Computed values

Mg₃PtAu₂Ga₃ in P6̄2m, #189 was studied in r²SCAN, where its partial DOS of Pt 5d states at EF per eV and Pt atom equals 0.26, its partial DOS of Au 5d states at EF per eV and Au atom equals 0.074, its partial DOS of Ga 4s states at EF per eV and Ga atom equals 0.096 and its partial DOS of Ga 4p states at EF per eV and Ga atom equals 0.57.
SrBi(BO₃)₂ in C2/c, #15 was studied in r²SCAN, where its partial DOS of Sr 4d states at EF per eV and Sr atom equals 0.034, its partial DOS of Bi 6s states at EF per eV and Bi atom equals 0.62, its partial DOS of Bi 6p states at EF per eV and Bi atom equals 0.018, its partial DOS of B 2p states at EF per eV and B atom equals 0.026 and its partial DOS of O 2p states at EF per eV and O atom equals 0.33.
Ni₂Zn₃In in P6/mmm, #191 was studied in r²SCAN, where its partial DOS of Ni 3d states at EF per eV and Ni atom equals 0.66, its partial DOS of Zn 3d states at EF per eV and Zn atom equals 0.010, its partial DOS of In 5s states at EF per eV and In atom equals 0.12 and its partial DOS of In 5p states at EF per eV and In atom equals 0.47.
Within r²SCAN, ThSi2-type barium digermanide is found to have a partial DOS of Ba 5d states at EF per eV and Ba atom of 0.29, a partial DOS of Ge 4s states at EF per eV and Ge atom of 0.049 and a partial DOS of Ge 4p states at EF per eV and Ge atom of 0.34.
Within r²SCAN, La₂Rh₃IrSn₄ in P4̄m2, #115 is found to have a partial DOS of La 5d states at EF per eV and La atom of 0.80, a partial DOS of La 4f states at EF per eV and La atom of 0.095, a partial DOS of Rh 4d states at EF per eV and Rh atom of 0.54, a partial DOS of Ir 5d states at EF per eV and Ir atom of 0.50, a partial DOS of Sn 5s states at EF per eV and Sn atom of 0.051 and a partial DOS of Sn 5p states at EF per eV and Sn atom of 0.43.
Within r²SCAN, Sc₅IrAl₄ in P4/mmm, #123 is found to have a partial DOS of Sc 3d states at EF per eV and Sc atom of 0.47, a partial DOS of Ir 5d states at EF per eV and Ir atom of 0.60 and a partial DOS of Al 3p states at EF per eV and Al atom of 0.12.
Within r²SCAN, La₆YMg₅ in Cmmm, #65 is found to have a partial DOS of La 5d states at EF per eV and La atom of 1.45, a partial DOS of La 4f states at EF per eV and La atom of 0.12 and a partial DOS of Y 4d states at EF per eV and Y atom of 1.02.
Ba₃Sr₈Ca₃ in C2/m, #12 was studied in r²SCAN, where its partial DOS of Ba 5d states at EF per eV and Ba atom equals 0.89, its partial DOS of Sr 4d states at EF per eV and Sr atom equals 0.68 and its partial DOS of Ca 3d states at EF per eV and Ca atom equals 0.51.
Within r²SCAN, Sr₈ZnSn₂ in C2/m, #12 is found to have a partial DOS of Sr 4d states at EF per eV and Sr atom of 0.37, a partial DOS of Zn 3d states at EF per eV and Zn atom of 0.004, a partial DOS of Sn 5s states at EF per eV and Sn atom of 0.010 and a partial DOS of Sn 5p states at EF per eV and Sn atom of 0.12.
Ca7Al3N2 in Cmmm was studied in r²SCAN, where its partial DOS of Ca 3d states at EF per eV and Ca atom equals 0.31, its partial DOS of Al 3p states at EF per eV and Al atom equals 0.91 and its partial DOS of N 2p states at EF per eV and N atom equals 0.092.
TmMnGe in P6̄2m, #189 was studied in r²SCAN, where its partial DOS of Tm 5d states at EF per eV and Tm atom equals 0.85, its partial DOS of Mn 3d states at EF per eV and Mn atom equals 0.89, its partial DOS of Ge 4s states at EF per eV and Ge atom equals 0.013 and its partial DOS of Ge 4p states at EF per eV and Ge atom equals 0.14.
Within r²SCAN, ScPtBi in F4̄3m, #216 is found to have a partial DOS of Sc 3d states at EF per eV and Sc atom of 0.017, a partial DOS of Pt 5d states at EF per eV and Pt atom of 0.00, a partial DOS of Bi 6s states at EF per eV and Bi atom of 0.00 and a partial DOS of Bi 6p states at EF per eV and Bi atom of 0.003.
Ba2Zn2SnSi in P-6m2 was studied in r²SCAN, where its partial DOS of Ba 5d states at EF per eV and Ba atom equals 0.36, its partial DOS of Zn 3d states at EF per eV and Zn atom equals 0.004, its partial DOS of Sn 5s states at EF per eV and Sn atom equals 0.004, its partial DOS of Sn 5p states at EF per eV and Sn atom equals 0.29 and its partial DOS of Si 3p states at EF per eV and Si atom equals 0.058.
BaSrMgSn in F4̄3m, #216 was studied in r²SCAN, where its partial DOS of Ba 5d states at EF per eV and Ba atom equals 0.30, its partial DOS of Sr 4d states at EF per eV and Sr atom equals 0.23, its partial DOS of Sn 5s states at EF per eV and Sn atom equals 0.038 and its partial DOS of Sn 5p states at EF per eV and Sn atom equals 0.11.
Pd₄Ga₃Si in R3, #146 was studied in r²SCAN, where its partial DOS of Pd 4d states at EF per eV and Pd atom equals 0.14, its partial DOS of Ga 4s states at EF per eV and Ga atom equals 0.069, its partial DOS of Ga 4p states at EF per eV and Ga atom equals 0.15 and its partial DOS of Si 3p states at EF per eV and Si atom equals 0.17.
Within r²SCAN, LaCoGa in Pnma is found to have a partial DOS of La 5d states at EF per eV and La atom of 0.53, a partial DOS of La 4f states at EF per eV and La atom of 0.083, a partial DOS of Co 3d states at EF per eV and Co atom of 0.64, a partial DOS of Ga 4s states at EF per eV and Ga atom of 0.019 and a partial DOS of Ga 4p states at EF per eV and Ga atom of 0.38.
CaIn2 in P63/mmc was studied in r²SCAN, where its partial DOS of Ca 3d states at EF per eV and Ca atom equals 0.13, its partial DOS of In 5s states at EF per eV and In atom equals 0.020 and its partial DOS of In 5p states at EF per eV and In atom equals 0.078.
Within r²SCAN, V₂Ni₆Pt in C2/m, #12 is found to have a partial DOS of V 3d states at EF per eV and V atom of 0.95, a partial DOS of Ni 3d states at EF per eV and Ni atom of 0.72 and a partial DOS of Pt 5d states at EF per eV and Pt atom of 0.37.
Within r²SCAN, SrZn₂GaGe in Imm2, #44 is found to have a partial DOS of Sr 4d states at EF per eV and Sr atom of 0.24, a partial DOS of Zn 3d states at EF per eV and Zn atom of 0.008, a partial DOS of Ga 4s states at EF per eV and Ga atom of 0.040, a partial DOS of Ga 4p states at EF per eV and Ga atom of 0.20, a partial DOS of Ge 4s states at EF per eV and Ge atom of 0.014 and a partial DOS of Ge 4p states at EF per eV and Ge atom of 0.21.
Er2CoGa8 in P4/mmm was studied in r²SCAN, where its partial DOS of Er 5d states at EF per eV and Er atom equals 0.35, its partial DOS of Co 3d states at EF per eV and Co atom equals 0.64, its partial DOS of Ga 4s states at EF per eV and Ga atom equals 0.067 and its partial DOS of Ga 4p states at EF per eV and Ga atom equals 0.19.
Sc2FeGa in P4/mmm was studied in r²SCAN, where its partial DOS of Sc 3d states at EF per eV and Sc atom equals 0.51, its partial DOS of Fe 3d states at EF per eV and Fe atom equals 1.37, its partial DOS of Ga 4s states at EF per eV and Ga atom equals 0.023 and its partial DOS of Ga 4p states at EF per eV and Ga atom equals 0.27.
ordered AgIn₁.₅Ga₄.₅ in Immm, #71 was studied in r²SCAN, where its partial DOS of Ag 4d states at EF per eV and Ag atom equals 0.060, its partial DOS of In 5s states at EF per eV and In atom equals 0.16, its partial DOS of In 5p states at EF per eV and In atom equals 0.21, its partial DOS of Ga 4s states at EF per eV and Ga atom equals 0.082 and its partial DOS of Ga 4p states at EF per eV and Ga atom equals 0.27.
Within r²SCAN, YScNi₄ in F4̄3m, #216 is found to have a partial DOS of Y 4d states at EF per eV and Y atom of 0.31, a partial DOS of Sc 3d states at EF per eV and Sc atom of 0.47 and a partial DOS of Ni 3d states at EF per eV and Ni atom of 0.38.
Within r²SCAN, Y2Rh3Au in R-3m is found to have a partial DOS of Y 4d states at EF per eV and Y atom of 0.59, a partial DOS of Rh 4d states at EF per eV and Rh atom of 0.79 and a partial DOS of Au 5d states at EF per eV and Au atom of 0.23.
Cu₂PdTe₆ in P3̄1m, #162 was studied in r²SCAN+rVV10, where its partial DOS of Cu 3d states at EF per eV and Cu atom equals 0.21, its partial DOS of Pd 4d states at EF per eV and Pd atom equals 0.23, its partial DOS of Te 5s states at EF per eV and Te atom equals 0.022 and its partial DOS of Te 5p states at EF per eV and Te atom equals 0.56.
Within r²SCAN, Rb₅Au₂I in I4/mcm, #140 is found to have a partial DOS of Au 5d states at EF per eV and Au atom of 0.016 and a partial DOS of I 5p states at EF per eV and I atom of 0.13.
Within r²SCAN, Y₂NiGe₆ in Amm2, #38 is found to have a partial DOS of Y 4d states at EF per eV and Y atom of 0.30, a partial DOS of Ni 3d states at EF per eV and Ni atom of 0.22, a partial DOS of Ge 4s states at EF per eV and Ge atom of 0.024 and a partial DOS of Ge 4p states at EF per eV and Ge atom of 0.16.
Within r²SCAN, La₅PdIn₂ in Pbam, #55 is found to have a partial DOS of La 5d states at EF per eV and La atom of 0.98, a partial DOS of La 4f states at EF per eV and La atom of 0.11, a partial DOS of Pd 4d states at EF per eV and Pd atom of 0.21, a partial DOS of In 5s states at EF per eV and In atom of 0.035 and a partial DOS of In 5p states at EF per eV and In atom of 0.59.
Within r²SCAN, ordered Cr₂Ge₀.₅Si₀.₅C in P6̄m2, #187 is found to have a partial DOS of Cr 3d states at EF per eV and Cr atom of 1.07, a partial DOS of Ge 4s states at EF per eV and Ge atom of 0.013, a partial DOS of Ge 4p states at EF per eV and Ge atom of 0.25, a partial DOS of Si 3p states at EF per eV and Si atom of 0.095 and a partial DOS of C 2p states at EF per eV and C atom of 0.11.
SrYBi in I4/mmm, #139 was studied in r²SCAN+rVV10, where its partial DOS of Sr 4d states at EF per eV and Sr atom equals 0.41, its partial DOS of Y 4d states at EF per eV and Y atom equals 0.95, its partial DOS of Bi 6s states at EF per eV and Bi atom equals 0.010 and its partial DOS of Bi 6p states at EF per eV and Bi atom equals 0.069.
Within r²SCAN, Zr₃CrAl₃Ge₂ in P6̄2m, #189 is found to have a partial DOS of Zr 4d states at EF per eV and Zr atom of 1.29, a partial DOS of Cr 3d states at EF per eV and Cr atom of 0.59, a partial DOS of Al 3p states at EF per eV and Al atom of 0.13, a partial DOS of Ge 4s states at EF per eV and Ge atom of 0.007 and a partial DOS of Ge 4p states at EF per eV and Ge atom of 0.10.
Within r²SCAN, Y₅In₄ in P6₃/mcm, #193 is found to have a partial DOS of Y 4d states at EF per eV and Y atom of 0.77, a partial DOS of In 5s states at EF per eV and In atom of 0.016 and a partial DOS of In 5p states at EF per eV and In atom of 0.27.